Simulation summary

When cubic BiNiDy [#216] is calculated with HSE06, the intrinsic S at T = 300 K (DOS scattering model) is 481 μV K⁻¹, the intrinsic S at T = 600 K (DOS scattering model) is 254 μV K⁻¹ and the intrinsic S at T = 900 K (DOS scattering model) is 176 μV K⁻¹.